DFT results

Calculations on As₄P₇ (C2/c, no. 15) with vdW-DF3-opt2 yield a total magnetic moment per formula unit of 0.00 μB.
With r²SCANh, we obtain for InCr3O4Cl4 (Pmm2) (remark: another spin order may be lower) a net moment per formula unit of 9.0 μB.
Calculations on Sc₂BiSe (I4₁/amd, no. 141) with DFT (r2SCAN) yield a net magnetic moment of 0.00 μB per formula unit.
With r²SCAN+U, we obtain for CsMnF₅ (Pnma, no. 62) a magnetic moment of 0.00 μB per formula unit.